{"compound": "Y2Rh2Au", "space_group": "P4/mbm", "method": "r²SCAN", "energy above hull [meV/atom]": 30, "cohesive energy [eV/atom]": 5.34, "states at Fermi level [per eV per atom]": 0.55, "unenhanced Sommerfeld coefficient [mJ/(mol K²)]": 6.50, "density [g/cm³]": 9.61, "formation energy with spin-orbit coupling [eV/atom]": -0.833}
{"compound": "La3Pt2Sn3", "space_group": "Cmcm", "method": "r²SCAN", "energy above hull [meV/atom]": 13, "cohesive energy [eV/atom]": 5.20, "states at Fermi level [per eV per atom]": 0.33, "unenhanced Sommerfeld coefficient [mJ/(mol K²)]": 6.32, "density [g/cm³]": 9.19, "formation energy with spin-orbit coupling [eV/atom]": -1.077}
{"compound": "InIrO4", "space_group": "I4_1md", "method": "r²SCAN", "energy above hull [meV/atom]": 65, "cohesive energy [eV/atom]": 4.66, "states at Fermi level [per eV per atom]": 0.06, "unenhanced Sommerfeld coefficient [mJ/(mol K²)]": 0.78, "density [g/cm³]": 8.72, "formation energy with spin-orbit coupling [eV/atom]": -1.204}
{"compound": "CrMn2Ru", "space_group": "P4/mmm", "method": "r²SCAN", "energy above hull [meV/atom]": 0.0, "cohesive energy [eV/atom]": 4.23, "states at Fermi level [per eV per atom]": 0.30, "unenhanced Sommerfeld coefficient [mJ/(mol K²)]": 2.88, "density [g/cm³]": 7.98}
{"compound": "Y6NiCu2", "space_group": "Immm", "method": "r²SCAN", "energy above hull [meV/atom]": 68, "cohesive energy [eV/atom]": 4.26, "states at Fermi level [per eV per atom]": 0.87, "unenhanced Sommerfeld coefficient [mJ/(mol K²)]": 18.54, "density [g/cm³]": 5.38}
{"compound": "CrPd6Zn", "space_group": "P4/mmm", "method": "r²SCAN", "energy above hull [meV/atom]": 14, "cohesive energy [eV/atom]": 3.94, "states at Fermi level [per eV per atom]": 0.98, "unenhanced Sommerfeld coefficient [mJ/(mol K²)]": 18.48, "density [g/cm³]": 10.74}
{"compound": "ErCuSn", "space_group": "P6_3/mmc", "method": "r²SCAN", "remark": "4f levels left out", "energy above hull [meV/atom]": 80, "states at Fermi level [per eV per atom]": 0.28, "unenhanced Sommerfeld coefficient [mJ/(mol K²)]": 2.01, "density [g/cm³]": 9.17, "formation energy with spin-orbit coupling [eV/atom]": -0.603}
{"compound": "ruthenium(III) bromide (RuBr3)", "space_group": "P6_3/mcm", "method": "r2SCAN+rVV10", "energy above hull [meV/atom]": 0.0, "cohesive energy [eV/atom]": 3.19, "states at Fermi level [per eV per atom]": 0.67, "unenhanced Sommerfeld coefficient [mJ/(mol K²)]": 6.28, "density [g/cm³]": 5.43, "measured": "density 5.3 g/cm³ (hexagonal)"}
{"compound": "Ni3Sn(PO4)4", "space_group": "Pm", "method": "r2SCAN+U", "energy above hull [meV/atom]": 98, "states at Fermi level [per eV per atom]": 0.08, "unenhanced Sommerfeld coefficient [mJ/(mol K²)]": 4.6, "density [g/cm³]": 4.21, "formation energy with spin-orbit coupling [eV/atom]": -1.958}
{"compound": "MgRh2In", "space_group": "Fm-3m", "method": "r²SCAN", "energy above hull [meV/atom]": 0.0, "cohesive energy [eV/atom]": 4.35, "states at Fermi level [per eV per atom]": 0.32, "unenhanced Sommerfeld coefficient [mJ/(mol K²)]": 3.04, "density [g/cm³]": 9.20}
{"compound": "Y3Pd2Ga4", "space_group": "C2/m", "method": "r²SCAN", "energy above hull [meV/atom]": 89, "cohesive energy [eV/atom]": 4.34, "states at Fermi level [per eV per atom]": 0.49, "unenhanced Sommerfeld coefficient [mJ/(mol K²)]": 10.35, "density [g/cm³]": 6.87}
{"compound": "Au5Zn4", "space_group": "Immm", "method": "r²SCAN", "energy above hull [meV/atom]": 40, "cohesive energy [eV/atom]": 2.73, "states at Fermi level [per eV per atom]": 0.25, "unenhanced Sommerfeld coefficient [mJ/(mol K²)]": 5.22, "density [g/cm³]": 14.39, "formation energy with spin-orbit coupling [eV/atom]": -0.181}